r2SCAN run on CoPd₃PtRu₅ (space group Pmm2) (remark: doubtful) finished: unit cell volume = 139.0 Å³, number of formula units Z = 1, volume per atom = 13.90 Å³